Computed values

Ni5Cu2Ga (I4/mmm) by r²SCAN => unscreened free-electron (Drude) plasma energy 4.48 eV, localised surface plasmon Q factor (−ε_1/ε_2) for 633 nm light 0.61, solar absorptance α_s (opaque) 31 %, luminous transmittance of a 10 nm thick film 23 %, hyperbolic bandwidth 0.00 eV, avg. Im ε_inter for λ from 800 to 2500 nm 56
NbSe (Cmcm), keeping the VSe lattice by r²SCAN => average DOS within approximately ±0.4 eV of the Fermi level 1.012 states/eV per atom